Simulation summary

compound, symmetry, case, functional, remark, result
tetragonal zinc beryllium sulfide (Zn₃BeS₄), I-42m, "zinc self-interstitial (Znᵢ), under the most favorable growth conditions for the defect", r²SCAN with HSE06 band edges, further charges may be stable, charge-state +1 formation energy (EF at the VB maximum) 1.53 eV; charge-state 0 formation energy (EF at the VB maximum) 4.19 eV; charge-state -1 formation energy (EF at the VB maximum) 7.69 eV; charge-state -2 formation energy (EF at the VB maximum) 11.15 eV; charge-state -3 formation energy (EF at the VB maximum) 15.89 eV
hexagonal Tb₃WO₆(BO₃), P6₃, "vacancy on the oxygen sublattice (VO), 6c site at fractional coordinates (0.2, 0.73, 0.67), growth optimized for forming this defect", r²SCAN with HSE06 band edges, further charges may be stable, charge-state +2 formation energy (EF at the VB maximum) -5.57 eV; charge-state +1 formation energy (EF at the VB maximum) -2.05 eV; charge-state 0 formation energy (EF at the VB maximum) 1.72 eV
rhombohedral ZnAlAsS, R3m, "silicon-for-aluminum substitution (SiAl), under the most favorable growth conditions for the defect", r²SCAN with HSE06 band edges, -, charge-state +1 formation energy (EF at the VB maximum) -0.70 eV; charge-state 0 formation energy (EF at the VB maximum) 1.54 eV; charge-state -1 formation energy (EF at the VB maximum) 3.96 eV
rutile TiO₂, -, "aluminum interstitial (Alᵢ), under the most favorable growth conditions for the defect", r²SCAN with HSE06 band edges, further charges may be stable, charge-state +3 formation energy (EF at the VB maximum) -7.94 eV; charge-state +2 formation energy (EF at the VB maximum) -4.73 eV